[r2SCAN meta-GGA] K3CoMnS3 [Pm]: maximum atomic magnetic moment μ_max = 3.96 μ_B, μ_0M_s = 0.16 T, magnitude of the spin polarisation P at the Fermi energy = 20 %, energy of the lowest non-ferromagnetic order relative to the ferromagnetic state = -46 meV per magnetic atom
[r²SCAN+U] V2MnAg2SrO8 [No. 15]: D_calc = 5.14 g/cm³, energy relative to competing phases = 23 meV atom⁻¹